Computed values

Calculations on orthorhombic ErRhGa in Pnma with r²SCAN yield an interband ε2 (0.5 eV) of 55, an interband ε2 (0.75 eV) of 44, an interband ε2 (1 eV) of 44, an interband ε2 (1.25 eV) of 30, an interband ε2 (1.5 eV) of 26 and an interband ε2 (2 eV) of 16.
Calculations on tetragonal LaZn2Al2 in I4/mmm with r²SCAN yield an interband ε2 (3 eV) of 17 and an interband ε2 (5 eV) of 8.7.
With r²SCAN, we obtain for orthorhombic IrAuZn2 in Cmmm an interband ε2 (0.5 eV) of 12, an interband ε2 (0.75 eV) of 21, an interband ε2 (1 eV) of 23, an interband ε2 (1.25 eV) of 22, an interband ε2 (1.5 eV) of 21 and an interband ε2 (2 eV) of 16.
With r²SCAN, we obtain for orthorhombic Sr2Pd5Ag5 in Pmmm an interband ε2 (0.5 eV) of 15, an interband ε2 (0.75 eV) of 21, an interband ε2 (1 eV) of 22, an interband ε2 (1.25 eV) of 22, an interband ε2 (1.5 eV) of 27 and an interband ε2 (2 eV) of 17.
Calculations on hexagonal TaNbS4 in P-6m2 with r2SCAN+rVV10 yield an interband ε2 (3 eV) of 7.4 and an interband ε2 (5 eV) of 10.
Calculations on orthorhombic Mg2NbIr2 in Cmmm with r²SCAN yield an interband ε2 (3 eV) of 16 and an interband ε2 (5 eV) of 11.
With r2SCAN+rVV10, we obtain for rhombohedral PtRhTe6 in R-3 an interband ε2 (3 eV) of 17 and an interband ε2 (5 eV) of 4.8.
Calculations on orthorhombic Nb14RuPt in Cmmm with r²SCAN yield an interband ε2 (3 eV) of 18 and an interband ε2 (5 eV) of 17.
Calculations on MnP-type palladium monosilicide in Pnma with r²SCAN yield an interband ε2 (0.5 eV) of 35, an interband ε2 (0.75 eV) of 19, an interband ε2 (1 eV) of 16, an interband ε2 (1.25 eV) of 12, an interband ε2 (1.5 eV) of 12 and an interband ε2 (2 eV) of 18.
With r²SCAN, we obtain for tetragonal YCoRhSi2 in I-4m2 an interband ε2 (3 eV) of 11 and an interband ε2 (5 eV) of 8.0.
Calculations on orthorhombic Mg2Ga6Al in Amm2 with r²SCAN yield an interband ε2 (3 eV) of 7.1 and an interband ε2 (5 eV) of 1.5.
Calculations on cubic MgInGaSn in F-43m with r²SCAN yield an interband ε2 (3 eV) of 5.4 and an interband ε2 (5 eV) of 0.95.